B$_{12}$BaO$_{36}$Sr$_{5}$Zr$_{6}$ (C2) was studied in r²SCAN, where its volume of the conventional unit cell equals 1494 Å³ and its number of formula units Z equals 2.